{"compound": "β-lead(II) tellurite", "system": "Sb(Te) center, in the growth regime where the defect forms most readily", "method": "r2SCAN with HSE06 band edges", "defect formation energy E^f for a mid-gap Fermi level [eV]": 1.05}
{"compound": "HfVSn", "space_group": "P4/nmm", "method": "r²SCAN", "DOS at the Fermi level (SOC included) [per eV per atom]": 0.47}
{"compound": "CsNi2S3", "space_group": "P-3m1", "method": "r²SCAN", "Pugh's ductility index (B/G)": 1.90, "longitudinal acoustic velocity [km s⁻¹]": 3.77, "S-wave velocity VS [km s⁻¹]": 2.10, "average sound velocity [km s⁻¹]": 2.33, "Debye temperature [K]": 244, "minimum phonon thermal conductivity [W/(m·K)]": 0.55}
{"compound": "Bi2MoO6", "space_group": "Pca21", "method": "r²SCAN", "Froehlich coupling parameter of the electron polaron": 3.52, "electron polaron binding energy [meV]": 191, "hole Fröhlich coupling constant": 4.42, "hole polaron binding energy [meV]": 242, "mean LO phonon frequency ωLO [meV]": 51}
{"compound": "zirconium silicon telluride/1L bismuth oxyiodide", "method": "r2SCAN+rVV10", "unrelaxed W_sep [J/m2]": 0.226, "equilibrium interlayer distance deq [Å]": 3.74, "WF of the contact [eV]": 4.91, "vacuum-level shift ΔE_vac upon sheet adsorption [eV]": -0.0297}
{"compound": "Cs2MgSnS4", "space_group": "C2", "method": "r2SCAN+rVV10", "ΔEf [eV/atom]": -1.26}
{"compound": "Ti3N", "space_group": "R-3c", "method": "r²SCAN", "bulk modulus B [GPa]": 167}
{"compound": "La2Pt6Sb", "space_group": "C2/m", "method": "r²SCAN", "elastic stiffness C44 [GPa]": 33.1, "elastic stiffness C55 [GPa]": 42.1, "elastic stiffness C66 [GPa]": 52.4, "elastic stiffness C15 [GPa]": 4.7, "elastic stiffness C25 [GPa]": -10.2, "elastic stiffness C35 [GPa]": 11.2}
{"compound": "KSrSbS4", "space_group": "P21/m", "method": "r2SCAN+rVV10", "zz component of the K electric-field-gradient tensor in its principal axis system [×10²¹ V/m²]": 0.65, "ηQ(K)": 0.20, "absolute value of eQV_zz/h at the potassium nucleus [MHz]": 0.953, "highest zero-field quadrupole resonance frequency of the K nuclei [MHz]": 0.480, "zz component of the Sr electric-field-gradient tensor in its principal axis system [×10²¹ V/m²]": -3.64, "ηQ(Sr)": 0.99}
{"compound": "NiBe3", "space_group": "I4/mmm", "method": "r²SCAN", "ρ [g/cm3]": 4.26, "formation energy ΔEcp relative to the most competing phases [meV atom⁻¹]": 12, "atomisation energy per atom [eV/atom]": 4.30, "electronic DOS g(EF) [per eV per atom]": 0.23}
{"compound": "YbPt3", "space_group": "Pm-3m", "method": "r²SCAN", "remark": "doubtful", "Debye characteristic temperature from elastic data [K]": 249.8}
{"compound": "ScCu2", "space_group": "I4/mmm", "method": "r²SCAN", "remark": "without LO-TO splitting", "highest phonon wavenumber at q = 0 (without LO–TO splitting) [cm-1]": 263}
{"compound": "Rh3S8", "space_group": "R-3", "method": "r²SCAN", "remark": "metallic, and in good metals electrons carry most of the heat", "Pugh's ductility index (B/G)": 1.67, "longitudinal acoustic velocity [km s⁻¹]": 6.16, "S-wave velocity VS [km s⁻¹]": 3.55, "average sound velocity [km s⁻¹]": 3.94, "Debye temperature [K]": 459, "minimum phonon thermal conductivity [W/(m·K)]": 1.1}
{"compound": "double perovskite Ba2EuSbO6", "method": "B3LYP", "remark": "in its own antiferromagnetic order", "net magnetization [μ_B/atom]": 0.00}
{"compound": "Nd2NF3", "space_group": "C2/m", "method": "r²SCAN", "energy offset between the first and second valence bands [eV]": 0.68}
{"compound": "V2Mn3Si", "space_group": "Cmmm", "method": "r²SCAN", "remark": "metallic, and in good metals electrons carry most of the heat", "Pugh's ductility index (B/G)": 1.22, "longitudinal acoustic velocity [km s⁻¹]": 5.93, "S-wave velocity VS [km s⁻¹]": 3.71, "average sound velocity [km s⁻¹]": 4.09, "Debye temperature [K]": 514, "minimum phonon thermal conductivity [W/(m·K)]": 1.3}